According to r2SCAN meta-GGA, Na5Tb4Si4O16F (I-4, tetragonal) has a rms displacement along one axis at 0 K (Na) of 0.070 Å, a rms displacement along one axis at 0 K (Tb) of 0.030 Å, a rms displacement along one axis at 0 K (Si) of 0.040 Å, a rms displacement along one axis at 0 K (O) of 0.058 Å and a rms displacement along one axis at 0 K (F) of 0.063 Å.

At the r2SCAN meta-GGA level, YAuSnS3 (Pnma) shows a rms displacement along one axis at 0 K (Y) of 0.042 Å, a rms displacement along one axis at 0 K (Au) of 0.041 Å, a rms displacement along one axis at 0 K (Sn) of 0.044 Å and a rms displacement along one axis at 0 K (S) of 0.053 Å.

At the r2SCAN meta-GGA level, Mg3Hf2ZrN6 (C2/m, monoclinic) shows a rms displacement along one axis at 0 K (Mg) of 0.051 Å, a rms displacement along one axis at 0 K (Hf) of 0.027 Å, a rms displacement along one axis at 0 K (Zr) of 0.032 Å and a rms displacement along one axis at 0 K (N) of 0.051 Å.

At the r²SCAN+U level, monoclinic double perovskite Lu2NiMnO6 shows a rms displacement along one axis at 0 K (Lu) of 0.030 Å, a rms displacement along one axis at 0 K (Ni) of 0.037 Å, a rms displacement along one axis at 0 K (Mn) of 0.033 Å and a rms displacement along one axis at 0 K (O) of 0.053 Å.

At the r2SCAN meta-GGA level, Gd2B4O9 (P-1, triclinic) shows a rms displacement along one axis at 0 K (Gd) of 0.030 Å, a rms displacement along one axis at 0 K (B) of 0.049 Å and a rms displacement along one axis at 0 K (O) of 0.051 Å.

At the r²SCAN+rVV10 level, Mg2CdZnSe4 (I-42m) shows a rms displacement along one axis at 0 K (Mg) of 0.060 Å, a rms displacement along one axis at 0 K (Cd) of 0.046 Å, a rms displacement along one axis at 0 K (Zn) of 0.050 Å and a rms displacement along one axis at 0 K (Se) of 0.045 Å.

At the r²SCAN+U+rVV10 level, CsVCl3 (P63/mmc) shows a rms displacement along one axis at 0 K (Cs) of 0.050 Å, a rms displacement along one axis at 0 K (V) of 0.048 Å and a rms displacement along one axis at 0 K (Cl) of 0.059 Å.

At the r2SCAN meta-GGA level, Mg3PdO2(BO3)2 (C2/m, monoclinic) shows a rms displacement along one axis at 0 K (Mg) of 0.049 Å, a rms displacement along one axis at 0 K (Pd) of 0.028 Å, a rms displacement along one axis at 0 K (B) of 0.050 Å and a rms displacement along one axis at 0 K (O) of 0.052 Å.

According to r²SCAN+U, La2MgVO6 (P21/c, monoclinic) has a rms displacement along one axis at 0 K (La) of 0.034 Å, a rms displacement along one axis at 0 K (Mg) of 0.046 Å, a rms displacement along one axis at 0 K (V) of 0.036 Å and a rms displacement along one axis at 0 K (O) of 0.058 Å.

At the r2SCAN meta-GGA level, LiBaBO3 (P21/c, monoclinic) shows a rms displacement along one axis at 0 K (Li) of 0.082 Å, a rms displacement along one axis at 0 K (Ba) of 0.037 Å, a rms displacement along one axis at 0 K (B) of 0.054 Å and a rms displacement along one axis at 0 K (O) of 0.063 Å.

At the r2SCAN meta-GGA level, Ti3NbN4 (Pm-3m, cubic) shows a rms displacement along one axis at 0 K (Ti) of 0.042 Å, a rms displacement along one axis at 0 K (Nb) of 0.034 Å and a rms displacement along one axis at 0 K (N) of 0.050 Å.

At the r2SCAN meta-GGA level, alpha-Bi(SeO3)Cl shows a rms displacement along one axis at 0 K (Bi) of 0.036 Å, a rms displacement along one axis at 0 K (Se) of 0.043 Å, a rms displacement along one axis at 0 K (Cl) of 0.062 Å and a rms displacement along one axis at 0 K (O) of 0.066 Å.

According to r²SCAN+U, Bi2FeCrO6 (R3, rhombohedral) has a rms displacement along one axis at 0 K (Bi) of 0.032 Å, a rms displacement along one axis at 0 K (Fe) of 0.039 Å, a rms displacement along one axis at 0 K (Cr) of 0.036 Å and a rms displacement along one axis at 0 K (O) of 0.057 Å.

At the r2SCAN meta-GGA level, MgPt5P (P4/mmm) shows a rms displacement along one axis at 0 K (Mg) of 0.053 Å, a rms displacement along one axis at 0 K (Pt) of 0.029 Å and a rms displacement along one axis at 0 K (P) of 0.045 Å.

According to r2SCAN meta-GGA, Ta4FeP (P4/mcc, tetragonal) has a rms displacement along one axis at 0 K (Ta) of 0.029 Å, a rms displacement along one axis at 0 K (Fe) of 0.039 Å and a rms displacement along one axis at 0 K (P) of 0.043 Å.

According to r2SCAN meta-GGA, NbP4O12 (C2/c, monoclinic) has a rms displacement along one axis at 0 K (Nb) of 0.034 Å, a rms displacement along one axis at 0 K (P) of 0.042 Å and a rms displacement along one axis at 0 K (O) of 0.062 Å.

According to r²SCAN+U, YMnAlO5 (Pbam, orthorhombic) has a rms displacement along one axis at 0 K (Y) of 0.033 Å, a rms displacement along one axis at 0 K (Mn) of 0.033 Å, a rms displacement along one axis at 0 K (Al) of 0.042 Å and a rms displacement along one axis at 0 K (O) of 0.051 Å.

At the r²SCAN+U level, orthoferrite SmFeO3 (Pnma, orthorhombic) shows a rms displacement along one axis at 0 K (Sm) of 0.032 Å, a rms displacement along one axis at 0 K (Fe) of 0.037 Å and a rms displacement along one axis at 0 K (O) of 0.055 Å.

At the r2SCAN meta-GGA level, HoCoGe (Pnma) shows a rms displacement along one axis at 0 K (Ho) of 0.033 Å, a rms displacement along one axis at 0 K (Co) of 0.044 Å and a rms displacement along one axis at 0 K (Ge) of 0.039 Å.

According to r2SCAN meta-GGA, CoU2S5 (C2/c) has a rms displacement along one axis at 0 K (Co) of 0.050 Å, a rms displacement along one axis at 0 K (U) of 0.032 Å and a rms displacement along one axis at 0 K (S) of 0.052 Å.

According to r2SCAN meta-GGA, cubic Lu2O3 has a rms displacement along one axis at 0 K (Lu) of 0.028 Å and a rms displacement along one axis at 0 K (O) of 0.053 Å.

At the r2SCAN meta-GGA level, VFe4AlSi2 (R-3m, rhombohedral) shows a rms displacement along one axis at 0 K (V) of 0.036 Å, a rms displacement along one axis at 0 K (Fe) of 0.034 Å, a rms displacement along one axis at 0 K (Al) of 0.043 Å and a rms displacement along one axis at 0 K (Si) of 0.043 Å.

At the r2SCAN meta-GGA level, Hf3Ni20B6 (Fm-3m, cubic) shows a rms displacement along one axis at 0 K (Hf) of 0.029 Å, a rms displacement along one axis at 0 K (Ni) of 0.039 Å and a rms displacement along one axis at 0 K (B) of 0.059 Å.

According to r2SCAN meta-GGA, Zn2GaSbO6 (R3) has a rms displacement along one axis at 0 K (Zn) of 0.042 Å, a rms displacement along one axis at 0 K (Ga) of 0.036 Å, a rms displacement along one axis at 0 K (Sb) of 0.028 Å and a rms displacement along one axis at 0 K (O) of 0.053 Å.

According to r2SCAN meta-GGA, Cu2MnTe2 (F-43m) has a rms displacement along one axis at 0 K (Cu) of 0.055 Å, a rms displacement along one axis at 0 K (Mn) of 0.056 Å and a rms displacement along one axis at 0 K (Te) of 0.039 Å.

According to r²SCAN+U, LaCoSeO6 (P312) has a rms displacement along one axis at 0 K (La) of 0.034 Å, a rms displacement along one axis at 0 K (Co) of 0.034 Å, a rms displacement along one axis at 0 K (Se) of 0.031 Å and a rms displacement along one axis at 0 K (O) of 0.054 Å.

At the r2SCAN meta-GGA level, KV5Se8 (Cm, monoclinic) shows a rms displacement along one axis at 0 K (K) of 0.074 Å, a rms displacement along one axis at 0 K (V) of 0.046 Å and a rms displacement along one axis at 0 K (Se) of 0.041 Å.

According to r2SCAN meta-GGA, Gd2Ge2O7 (Fd-3m, cubic) has a rms displacement along one axis at 0 K (Gd) of 0.032 Å, a rms displacement along one axis at 0 K (Ge) of 0.032 Å and a rms displacement along one axis at 0 K (O) of 0.051 Å.

At the r²SCAN+U level, NiMn4O8 (C2/m) shows a rms displacement along one axis at 0 K (Ni) of 0.040 Å, a rms displacement along one axis at 0 K (Mn) of 0.038 Å and a rms displacement along one axis at 0 K (O) of 0.051 Å.

At the r²SCAN+U level, Li2FeF5 (C2/c, monoclinic) shows a rms displacement along one axis at 0 K (Li) of 0.091 Å, a rms displacement along one axis at 0 K (Fe) of 0.042 Å and a rms displacement along one axis at 0 K (F) of 0.064 Å.

At the r2SCAN meta-GGA level, Sr2Mg17 (P63/mmc, hexagonal) shows a rms displacement along one axis at 0 K (Sr) of 0.049 Å and a rms displacement along one axis at 0 K (Mg) of 0.067 Å.

At the r²SCAN+rVV10 level, BaMgSbF (P4/nmm, tetragonal) shows a rms displacement along one axis at 0 K (Ba) of 0.040 Å, a rms displacement along one axis at 0 K (Mg) of 0.059 Å, a rms displacement along one axis at 0 K (Sb) of 0.040 Å and a rms displacement along one axis at 0 K (F) of 0.067 Å.